Computed values

Calculations on La₂TiTe (R3̄m, rhombohedral) with PBEsol+DMFT (remark: not the ground state) yield an electronic heat capacity coefficient γ of 72.72 mJ/(mol K²).
Calculations on Ti₃MoAl₂ (P4/mmm, tetragonal) with PBEsol+DMFT yield an electronic heat capacity coefficient γ of 9.672 mJ/(mol K²).
Calculations on Ca₃La₂Ag₉ (C222, orthorhombic) with r²SCAN yield an energy above hull of 95 meV/atom, a cohesive energy of 3.05 eV/atom, a states at Fermi level of 0.54 per eV per atom, an unenhanced Sommerfeld coefficient of 17.8 mJ/(mol K²) and a density of 6.97 g/cm³.
Calculations on V₆WSi (Pm3̄, cubic) with r²SCAN yield an energy above hull of 55 meV/atom, a cohesive energy of 5.31 eV/atom, a states at Fermi level of 0.64 per eV per atom, an unenhanced Sommerfeld coefficient of 12.08 mJ/(mol K²), a density of 7.98 g/cm³ and a formation energy with spin-orbit coupling of -0.230 eV/atom.
With r²SCAN, we obtain for NaRa₂IrO₆ (Fm3̄m, cubic) an energy above hull of 0.0 meV/atom, a cohesive energy of 4.75 eV/atom, a states at Fermi level of 0.45 per eV per atom, an unenhanced Sommerfeld coefficient of 10.7 mJ/(mol K²), a density of 8.53 g/cm³ and a formation energy with spin-orbit coupling of -1.944 eV/atom.
Calculations on FeRh₄CuIn₂ (P4/mmm, tetragonal) with r²SCAN yield an energy above hull of 24 meV/atom, a cohesive energy of 4.70 eV/atom, a states at Fermi level of 0.31 per eV per atom, an unenhanced Sommerfeld coefficient of 5.84 mJ/(mol K²) and a density of 10.69 g/cm³.
With PBEsol+DMFT, we obtain for La₂NiGe₃ (Pmm2, orthorhombic) an electronic heat capacity coefficient γ of 8.820 mJ/(mol K²).
Calculations on Rb₂CrNp₂S₆ (C2/m, monoclinic) with r2SCAN+rVV10 yield an energy above hull of 64 meV/atom, a cohesive energy of 4.69 eV/atom, a states at Fermi level of 0.29 per eV per atom, an unenhanced Sommerfeld coefficient of 7.6 mJ/(mol K²), a density of 4.86 g/cm³ and a formation energy with spin-orbit coupling of -1.612 eV/atom.
Calculations on LiCd₃ (P6₃/mmc, hexagonal) with r²SCAN yield an energy above hull of 0.0 meV/atom, a cohesive energy of 1.38 eV/atom, a states at Fermi level of 0.27 per eV per atom, an unenhanced Sommerfeld coefficient of 2.56 mJ/(mol K²) and a density of 7.30 g/cm³.
Calculations on HfZr₅P₆ (C2/m, monoclinic) with r²SCAN yield an energy above hull of 49 meV/atom, a cohesive energy of 6.08 eV/atom, a states at Fermi level of 0.44 per eV per atom, an unenhanced Sommerfeld coefficient of 12.5 mJ/(mol K²), a density of 6.17 g/cm³ and a formation energy with spin-orbit coupling of -1.489 eV/atom.
With r²SCAN, we obtain for Ba3Ir4In4 (I-43m) an energy above hull of 39 meV/atom, a cohesive energy of 4.44 eV/atom, a states at Fermi level of 0.90 per eV per atom, an unenhanced Sommerfeld coefficient of 23.3 mJ/(mol K²), a density of 9.56 g/cm³ and a formation energy with spin-orbit coupling of -0.428 eV/atom.
With r2SCAN+rVV10, we obtain for Y₇BCl₁₂ (R3̄, rhombohedral) an energy above hull of 6 meV/atom, a cohesive energy of 4.90 eV/atom, a states at Fermi level of 0.27 per eV per atom, an unenhanced Sommerfeld coefficient of 12.6 mJ/(mol K²) and a density of 3.49 g/cm³.
Calculations on Pd₂Zn₂In (P4/mbm, tetragonal) with r²SCAN yield an energy above hull of 95 meV/atom, a cohesive energy of 3.14 eV/atom, a states at Fermi level of 0.33 per eV per atom, an unenhanced Sommerfeld coefficient of 3.90 mJ/(mol K²) and a density of 9.45 g/cm³.
With r2SCAN+U+rVV10, we obtain for Mn₂I₅Br (Pm, monoclinic) an energy above hull of 145 meV/atom, a states at Fermi level of 0.14 per eV per atom, an unenhanced Sommerfeld coefficient of 2.64 mJ/(mol K²), a density of 4.96 g/cm³ and a formation energy with spin-orbit coupling of -0.565 eV/atom.
With r2SCAN+U, we obtain for Sr₃Mn₂O₇ (I4/mmm, tetragonal) an isochoric heat capacity (50 K) of 30 J/(mol K), an isochoric heat capacity (100 K) of 101 J/(mol K), an isochoric heat capacity (200 K) of 197 J/(mol K), an isochoric heat capacity (298 K) of 241 J/(mol K), an isochoric heat capacity (600 K) of 282 J/(mol K) and an isochoric heat capacity (1000 K) of 293 J/(mol K).
Calculations on LuIrO4 (Pnnm) with PET-OMat, harmonic, on a structure that the potential relaxed and DFT didn't yield a ratio of the lowest phonon gap's upper edge to its lower (1 if there is no gap) by a learned potential of 1.1, a zero-point energy by a learned potential of 63.4 meV per atom and a vibrational entropy at 298 K by a learned potential of 127.2 J/(mol K).
Calculations on La₂Te (I4/mmm, tetragonal) with r2SCAN+rVV10 yield an energy above hull of 0.0 meV/atom, a cohesive energy of 4.89 eV/atom, a states at Fermi level of 0.88 per eV per atom, an unenhanced Sommerfeld coefficient of 6.21 mJ/(mol K²), a density of 7.07 g/cm³ and a formation energy with spin-orbit coupling of -1.231 eV/atom.
Calculations on BaRhPd₂In₄ (R3̄m, rhombohedral) with r²SCAN yield an energy above hull of 38 meV/atom, a cohesive energy of 3.74 eV/atom, a states at Fermi level of 0.40 per eV per atom, an unenhanced Sommerfeld coefficient of 7.52 mJ/(mol K²) and a density of 8.15 g/cm³.
Calculations on YSi₃N₅ (P2₁2₁2₁, orthorhombic) with r²SCAN yield an isochoric heat capacity (50 K) of 13.5 J/(mol K), an isochoric heat capacity (100 K) of 42.3 J/(mol K), an isochoric heat capacity (200 K) of 94.5 J/(mol K), an isochoric heat capacity (298 K) of 133.2 J/(mol K), an isochoric heat capacity (600 K) of 189.9 J/(mol K) and an isochoric heat capacity (1000 K) of 210.6 J/(mol K).
Calculations on NiSbSe (P213) with r²SCAN yield an energy above hull of 0.0 meV/atom, a cohesive energy of 3.55 eV/atom, a states at Fermi level of 0.46 per eV per atom, an unenhanced Sommerfeld coefficient of 3.24 mJ/(mol K²), a density of 7.59 g/cm³ and a formation energy with spin-orbit coupling of -0.307 eV/atom.
With r²SCAN, we obtain for BaAg2SiSeS3 (Cm) an isochoric heat capacity (50 K) of 79.2 J/(mol K), an isochoric heat capacity (100 K) of 127.2 J/(mol K), an isochoric heat capacity (200 K) of 167.2 J/(mol K), an isochoric heat capacity (298 K) of 182.4 J/(mol K), an isochoric heat capacity (600 K) of 194.4 J/(mol K) and an isochoric heat capacity (1000 K) of 197.6 J/(mol K).
Calculations on Na₂Ti₃Cl₈ (C2/m, monoclinic) with r2SCAN+U yield an isochoric heat capacity (50 K) of 90 J/(mol K), an isochoric heat capacity (100 K) of 203 J/(mol K), an isochoric heat capacity (200 K) of 283 J/(mol K), an isochoric heat capacity (298 K) of 304 J/(mol K), an isochoric heat capacity (600 K) of 320 J/(mol K) and an isochoric heat capacity (1000 K) of 322 J/(mol K).
With r²SCAN, we obtain for SrLa₄Zn₅ (P4/mmm, tetragonal) an energy above hull of 16 meV/atom, a cohesive energy of 2.79 eV/atom, a states at Fermi level of 0.78 per eV per atom, an unenhanced Sommerfeld coefficient of 18.3 mJ/(mol K²) and a density of 5.97 g/cm³.
With r²SCAN, we obtain for LaGaGe₂ (P3̄m1, trigonal) an energy above hull of 64 meV/atom, a cohesive energy of 4.21 eV/atom, a states at Fermi level of 0.53 per eV per atom, an unenhanced Sommerfeld coefficient of 4.96 mJ/(mol K²) and a density of 6.33 g/cm³.